DFT results

formula	symmetry	theory	remark	result
MgSiN$_{2}$	Cm	vdW-DF2	-	cell volume (16 atoms) 178.0 Å³
TiZrO$_{4}$	I4$_{1}$/a	SevenNet-l3i5 (machine-learned potential)	-	cell volume (24 atoms) 266.1 Å³
Bi$_{2}$S$_{2}$Se	R-3m	r2SCAN+D3(BJ)	-	cell volume (hexagonal axes) 406.3 Å³; number of atoms in the cell 15
Cu$_{2}$La	P6/mmm	RPBE	-	cell volume (Z = 1) 64.71 Å³
orthorhombic GdFeO3	-	LAK	-	cell volume 236.2 Å³; number of formula units Z 4; volume per atom 11.81 Å³
ScHo$_{3}$O$_{6}$	R-3	r2SCAN	-	cell volume (hexagonal axes) 830.4 Å³; number of atoms in the cell 60; volume per atom 13.84 Å³
MnTaTi$_{4}$	C2/m	r2SCAN	-	cell volume (Z = 2) 190.0 Å³; volume per atom 15.83 Å³
Sc5TiN6	C2/m	r2SCAN	-	cell volume 263.3 Å³; number of atoms in the cell 24
MoTiSr$_{2}$O$_{6}$	P4/mmm	HSE06	doubtful: a missing or small moment may come from starting with too little spin, or none	cell volume (Z = 1) 120.8 Å³
GaMg	P-6m2	MACE-MPA-0 (machine-learned potential)	-	cell volume 39.95 Å³; number of atoms in the cell 2
Zr$_{2}$Y$_{5}$BCl$_{12}$	P-1	r2SCAN+rVV10	-	cell volume (Z = 1) 482.2 Å³
V$_{12}$HgSr$_{3}$O$_{32}$	C2/m	r2SCAN+U	-	cell volume 1332 Å³; number of formula units Z 2
CaCuMg6O8	P4/mmm	r2SCAN	-	cell volume 159.0 Å³; number of atoms in the cell 16
MgHg3Se4	C2/m	PBEsol	-	cell volume (16 atoms) 372.9 Å³
SrTiB$_{2}$O$_{6}$	R-3	r2SCANh	-	cell volume (hexagonal axes, 30 atoms) 335.7 Å³
Sc2GaN3	C2/c	PBE	-	cell volume 264.9 Å³; number of atoms in the cell 24
Mg4Te3Se	Pm-3m	r2SCAN	-	cell volume 199.7 Å³; number of atoms in the cell 8
MgHg2CoO4	Cm	SevenNet-l3i5 (machine-learned potential)	-	cell volume (Z = 2) 240.0 Å³
SnPbO$_{2}$S	P4/mmm	PBEsol	-	cell volume 84.55 Å³; number of atoms in the cell 5
Al$_{2}$SrO$_{4}$	Ama2	HSE06	-	cell volume 388.1 Å³; number of formula units Z 4; volume per atom 13.86 Å³
Nb$_{2}$BiLaO$_{8}$	C2	r2SCAN	-	cell volume 324.7 Å³; number of formula units Z 2
Sc4InAlN6	C2/m	PBE	-	cell volume (Z = 2) 270.3 Å³
ZnPtSr$_{2}$N	P4/mmm	WC	-	cell volume 106.9 Å³; number of formula units Z 1
W$_{8}$Hg$_{3}$Se$_{16}$	P-3m1	r2SCAN+rVV10	-	cell volume (Z = 1) 605.9 Å³
VLu$_{2}$O$_{5}$	P2$_{1}$/m	r2SCAN+U	-	cell volume (Z = 2) 211.5 Å³
HfCu	P-6m2	PBE	-	cell volume 35.46 Å³; number of formula units Z 1
alpha-Cu$_{2}$P$_{2}$O$_{7}$	-	r2SCAN	-	cell volume 492.4 Å³; number of formula units Z 4; volume per atom 11.19 Å³
CaHfTiPt2	I-4m2	vdW-DF	-	cell volume 223.9 Å³; number of formula units Z 2
SrAgAs	P63/mmc	PET-OMAD-S (machine-learned potential)	-	cell volume 144.7 Å³; number of atoms in the cell 6
PdP$_{4}$S$_{4}$	P4$_{2}$/n	r2SCAN+rVV10	-	cell volume (Z = 2) 365.9 Å³
Al$_{2}$CS	R3m	LDA	doubtful	cell volume (hexagonal axes, 12 atoms) 180.1 Å³
CaPbHf2O6	P4/mmm	PBEsol	-	cell volume 136.2 Å³; number of atoms in the cell 10